Formula & Symmetry & System & Functional & Remark & Surface formation energy [J/m^2] \\
\hline
monoclinic CaAl₂O₄(1 0 2) & P2₁/m, #11 & - & r²SCAN & - & 1.31 \\
rhombohedral TiNbC(112̄0) & R3m, #160 & 6.2 Å film & SevenNet-l3i5 (machine-learned potential) & - & 2.48 \\
tetragonal AgCuIn₂Se₄(1 0 2) & I4̄2m, #121 & Se-terminated, with AgCuIn₂Se₂ beneath & r2SCAN+rVV10 & - & 0.49 \\
tetragonal Y₅GaS₄(1 0 0) & I4/m, #87 & - & r²SCAN & - & 0.96 \\
tetragonal MnFe₂IrB₂(1 1 2) & I4₁md, #109 & - & r²SCAN & - & 2.16 \\
orthorhombic LaCu₃SeS₂(1 1 0) & Pnma, #62 & - & r2SCAN+rVV10 & - & 0.70 \\
MgLaPd2Ge2 & P-3m1 & (10-10) surface, 11.2 Å film & HSE & doubtful: it includes the strain energy of another functional's geometry & 1.43 \\
rhombohedral Ti₃Ru₄Zn(112̄0) & R3̄m, #166 & 4.3 Å film & GGA-PBEsol & - & 2.55 \\
α-SnS & Pnma & (101) surface, ending in Sn over Sn and S & r2SCAN+rVV10 & - & 0.38 \\
tetragonal Nb₂Fe₂SnTe(1 0 0) & P4̄m2, #115 & no spin & r2SCAN+rVV10 & may be polar & 2.35 \\
wurtz-stannite AgCd₂GaS₄(0 1 0) & - & S-terminated, with Ag beneath & r²SCAN & - & 0.47 \\
tetragonal ScFeGe(1 0 0) & I4/mmm, #139 & 7.8 Å film & SevenNet-0 (machine-learned potential) & - & 1.47 \\
C15 Laves phase BaPd2 & Fd-3m & (100) surface & r²SCAN & - & 0.92 \\
hexagonal YbCu₂Al(112̄0) & P6₃/mmc, #194 & - & r²SCAN & - & 1.41 \\
tetragonal Sr₄Bi₂Te(2 1 1) & I4̄2d, #122 & - & r2SCAN+rVV10 & perhaps lowered by a distortion & 0.69 \\
tetragonal NaH₃ZnO₃(1 0 0) & P4₂bc, #106 & 10.7 Å film & PET-OMAD-S (machine-learned potential) & - & 0.49 \\
corundum-type V₂O₃(101̄4) & R3̄c, #167 & - & r2SCAN+rVV10 & - & 1.83 \\
sulvanite Cu₃VS₄(2 1 1) & - & - & r²SCAN & may be polar & 0.73 \\
hexagonal RhAl₂(101̄0) & P6̄2m, #189 & 12.3 Å film & r²SCAN & - & 1.86 \\
orthorhombic KAgSe₂(0 1 0) & Pmmm, #47 & - & r2SCAN+rVV10 & - & 0.35 \\
BeSiAsP & I212121 & (102) surface & r²SCAN & - & 1.14 \\
cubic SrIr₂(1 1 1) & Fd3̄m, #227 & terminated by half a layer of Ir, with Sr beneath & r²SCAN & - & 1.27 \\
triclinic KC₆O₃NH₂Cl₂(0 1 1̄) & P1̄, #2 & terminated by half a layer of Cl, with H beneath & r2SCAN+rVV10 & - & 0.15 \\
monoclinic Bi₄In₈Ga₄O₂₁(0 1 0) & Cm, #8 & - & r²SCAN & perhaps lowered by a distortion & 1.01 \\